Computed values

Compound; Space group; Case; Functional; Mean density of states in a window of roughly ±0.4 eV centred on EF [states/eV per atom]
Al3SbAs2; P-3m1; P3m1 order with 33% unlike pairs; HSE06; 0.255